Calculated properties

When Ba2NiAu6Ge (R-3m) is calculated with r²SCAN, the mean Bader charge (Ba) is 1.43 e, the mean Bader charge (Ni) is 0.19 e, the mean Bader charge (Au) is -0.59 e and the mean Bader charge (Ge) is 0.49 e.